Computed values

TlIn2GaBr4 (P2/m) by r2SCAN+rVV10 -> cell volume (Z = 1) 272.4 Å³, volume per atom 34.05 Å³
AlGa (Cmmm) by LDA -> cell volume 66.90 Å³, number of formula units Z 2
Mg3ZnSe2Te2 (R3m) by LDA -> cell volume (hexagonal axes) 671.1 Å³, number of formula units Z 3
NaBiO2 (P63/mmc) by PBE -> cell volume 155.8 Å³, number of atoms in the cell 8
Sn2Ti5Si (I4/mcm) by PBEsol -> cell volume (32 atoms) 543.7 Å³
SnAlZr (P4/nmm) by r2SCAN -> cell volume (Z = 2) 127.0 Å³
Ca2AsSb2 (Immm) by r2SCAN -> cell volume 272.5 Å³, number of atoms in the cell 10
ordered Ga0.25Al0.75As (P3m1) by r2SCAN -> cell volume (8 atoms) 182.9 Å³, volume per atom 22.86 Å³